First-principles data

formula	space group	method	remark	ΔE_mix vs. R3m WS2 and R3m WTe2 [meV per atom]
W3Te2S4	P1, no. 1	MACE-MPA-0 (machine-learned potential)	doubtful: it includes the strain energy of another functional's geometry	62.11